Calculations on V3MoN2 (P3m1, #156) with MS1 yield a volume of the unit cell of 65.64 Å³ and a number of formula units Z of 1. With PET-OMAD-S+D3(BJ) (machine-learned potential), we obtain for LiInO2 (R3m, #160) a volume of the unit cell (hexagonal axes, Z = 3) of 133.7 Å³.